ordered BaZr$_{0.5}$Ti$_{0.5}$O$_{3}$ [P4/mmm] by DFT-PBEsol -> unit cell volume 137.2 Å³, number of atoms in the cell 10
ordered CdS$_{0.5}$Se$_{0.25}$Te$_{0.25}$ [Pmm2] by DFT-PBEsol -> unit cell volume 222.9 Å³, number of atoms in the cell 8
Pb$_{4}$SeS$_{3}$ [Pm$\bar{3}$m] by WC -> unit cell volume 211.1 Å³, number of formula units Z 1
Hf5ZrFe8In2 [C2/m] by DFT-HSE06 -> unit cell volume 482.4 Å³, number of formula units Z 2